{"compound": "SiGe", "space_group": "P63/mmc", "method": "DFT-r2SCAN", "unit cell volume (4 atoms) [Å³]": 71.20}
{"compound": "monoclinic As6BiPRu4", "space_group": "Cm", "method": "DFT-HSE06", "unit cell volume (Z = 2) [Å³]": 408.5}